DFT results

Formula & Symmetry & Functional & Result \\
\hline
V3NbO8 & Cm & HSE06 & site magnetic moment (max.) 1.44 μB; μ_0M_s 0.00 T; magnetic energy difference ΔE = E_other − EFM (lowest-energy other order) -8 meV per magnetic atom \\
Co2Mn3Ge5 & P6/mmm & r2SCAN & site magnetic moment (max.) 2.38 μB; μ_0M_s 0.18 T; magnitude of the spin polarization at the Fermi level 3 %; magnetic energy difference ΔE = E_other − EFM (lowest-energy other order) -12 meV per magnetic atom \\
UCo2N2 & Cmcm & r2SCAN & site magnetic moment (max.) 2.09 μB; μ_0M_s 0.51 T; magnitude of the spin polarization at the Fermi level 84 %; magnetic energy difference ΔE = E_other − EFM (lowest-energy other order) -20 meV per magnetic atom \\
Hg2Ti & P6/mmm & r2SCAN+rVV10 & site magnetic moment (max.) 1.36 μB; μ_0M_s 0.00 T; magnitude of the spin polarization at the Fermi level 0.00 %; magnetic energy difference ΔE = E_other − EFM (lowest-energy other order) -16 meV per magnetic atom \\